DFT results

compound, symmetry, case, functional, remark, result
IrIn5, Pmma, -, r²SCAN, -, interband imaginary permittivity ε″ at 0.5 eV 58; interband imaginary permittivity ε″ at 0.75 eV 48; interband imaginary permittivity ε″ at 1 eV 39; interband imaginary permittivity ε″ at 1.25 eV 40; interband imaginary permittivity ε″ at 1.5 eV 42; interband imaginary permittivity ε″ at 2 eV 33
ErTm5N6 (erbium thulium nitride), C2/m, -, HSE06, 4f levels left out, calculated VBM–CBM gap 0.99 eV
Ca2PtSnO6 (calcium platinum tin oxide), P2_1/c, -, r²SCAN, -, C44 82.7 GPa; C55 60.5 GPa; C66 96.0 GPa; C15 -5.4 GPa; C25 -4.8 GPa; C35 16.8 GPa
Ti-Ru-Al compound Ti6Ru7Al16, Fm-3m, "neutral Al-on-Ti antisite defect, 29-atom cell", PBEsol+DMFT, -, largest paramagnetic-state d-shell local moment at long times 0.167 μB; largest equal-time local magnetic moment of any d shell 1.629 μB
Ba-Pd-Sn compound BaPd4Sn12, Im-3, -, r²SCAN, -, reflectance at 450 nm 63 %; reflectance at 550 nm 66 %; reflectance at 633 nm 64 %; reflectance at 650 nm 64 %
WMgLaNaO6, C2/m, -, r²SCAN, has imaginary modes, softest phonon mode frequency (negative if unstable) -53 cm⁻¹; max. phonon frequency 907 cm⁻¹; highest zone-centre LO frequency 906 cm⁻¹
In2CrF4 (indium chromium fluoride), I4/mmm, -, r2SCAN+U, -, occupation n_5s per In atom 1.8; In 5s-band center vs. EF (occupied states) -4.71 eV; occupation n_5p per In atom 0.6; In 5p-band center vs. EF (occupied states) -6.24 eV; occupation n_3d per Cr atom 4.3; Cr 3d-band center vs. EF (occupied states) -3.17 eV
Ti3Ta2NbGeSi2, Amm2, -, r²SCAN, -, average distance from Ta to its 11 nearest neighbors 2.873 Å
Cr-Co compound CrCo, Pnma, -, r²SCAN, -, unit cell dimension a 4.295 Å; lattice parameter b 3.956 Å; unit cell dimension c 4.963 Å; mass per unit volume 8.738 g/cc; average nearest-neighbour interatomic distance 2.413 Å; distance from chromium to the closest atom in its first coordination shell 2.413 Å
cesium dodecachloro-closo-dodecaborate, Fm-3, -, r2SCAN+rVV10, -, electron DOS effective mass 0.76 mₑ; Nc at room temperature 1.7e+19 cm^-3; energy separation to the next conduction band 1.96 eV; hole effective mass 7.0 mₑ; hole DOS mass mdh 15 mₑ; valence band effective density of states Nv at room temperature 1.5e+21 cm^-3
Mg2Ru5GaP2 (magnesium ruthenium gallium phosphide), P4/mbm, 99Ru Mössbauer effect, r²SCAN, -, site-averaged isomer shift δIS (rel. to Ru metal) -0.52 mm/s
Na2CuAs (sodium copper arsenide), Cmcm, "+2% uniaxial strain along [001], other dimensions held", PBEsol, -, lowest zone-center optical phonon frequency (negative if imaginary) 87.99 cm⁻¹